β′-AgZn (Pm-3m) by optB88-vdW -> cell volume (Z = 1) 31.85 Å³, volume per atom 15.92 Å³
MgRu$_{30}$Zn$_{4}$Si (#2) by r2SCAN meta-GGA -> volume of the unit cell (72 atoms) 983.5 Å³
Lu4Al2C5 (P-1) by r2SCAN meta-GGA -> unit-cell volume (22 atoms) 315.5 Å³
Na2Mg(CO3)2 (R-3) by BLYP -> unit cell volume (hexagonal axes, Z = 3) 366.3 Å³
Mg$_{3}$B$_{2}$N$_{4}$ (#68) by r2SCAN meta-GGA -> unit cell volume (Z = 4) 517.7 Å³, volume per atom 14.38 Å³
RbSnInBr$_{6}$ (#149) by GGA-PBEsol -> unit-cell volume (Z = 1) 345.1 Å³, volume per atom 38.34 Å³
Cs2Cd2SPo2 (C2/m) by GGA-PBEsol -> volume of the unit cell (14 atoms) 532.6 Å³
Si$_{2}$As$_{2}$O (#36) by GGA-PBEsol -> unit cell volume 395.0 Å³, number of atoms in the cell 20
Cu3PO4 (Pmn21) by r2SCAN meta-GGA -> unit cell volume (Z = 2) 184.6 Å³
CsK$_{2}$LiCl$_{4}$ (#65) by r2SCAN meta-GGA -> unit cell volume (16 atoms) 473.4 Å³
ZrTiSi$_{4}$ (#38) by PET-OMAD-S (machine-learned potential) -> conventional cell volume 181.3 Å³, number of formula units Z 2
LaAl$_{3}$Ge$_{3}$ (#194) by r2SCAN meta-GGA -> unit cell volume 323.3 Å³, number of atoms in the cell 14
KHfCl$_{14}$ (#1) by r²SCAN+rVV10 -> unit cell volume (16 atoms) 473.6 Å³, volume per atom 29.60 Å³
Hf$_{6}$Be$_{23}$ (#225) by r2SCAN meta-GGA -> conventional cell volume (116 atoms) 1253 Å³
Ba$_{3}$Ca$_{2}$ThSi$_{3}$ (#129) by GGA-PBE -> cell volume V (Z = 2) 598.3 Å³
ZrPd$_{2}$Au (#139) by r2SCAN meta-GGA -> cell volume V (Z = 2) 133.7 Å³, volume per atom 16.71 Å³
Li$_{2}$Nb$_{5}$Pd (#65) by r2SCAN meta-GGA -> volume of the unit cell 273.0 Å³, number of formula units Z 2, volume per atom 17.06 Å³
Zr$_{2}$CN (#12) by MACE-MPA-0 (machine-learned potential) -> unit cell volume (Z = 6) 304.6 Å³
Na3TaO4 (Pnma) by r²SCAN+rVV10 -> conventional cell volume 417.9 Å³, number of formula units Z 4
GaAl$_{3}$As$_{2}$Bi$_{2}$ (#156) by HSE06 hybrid DFT -> conventional cell volume 218.1 Å³, number of formula units Z 1
monoclinic tridymite (SiO2) (Cc) by r2SCAN meta-GGA -> volume of the unit cell 2130 Å³, number of formula units Z 48
HfZn (#123) by OFR2 -> cell volume V (Z = 1) 34.47 Å³, volume per atom 17.23 Å³
CoSO4 (F-43m) by r²SCAN+U -> volume of the conventional unit cell 485.3 Å³, number of atoms in the cell 24
Ni4AgAl5 (P4/mmm) by r2SCAN meta-GGA -> unit cell volume 126.1 Å³, number of atoms in the cell 10